DFT results

| Crystal | Space group | Method | 5p-projected electron count per In site in the occupied bands | Mean energy of the filled indium 5p states measured from the Fermi level [eV] |
|---|---|---|---|---|
| Ti4MnIn3 | P4/mmm | DFT (r2SCAN) | 2.5 | -3.11 |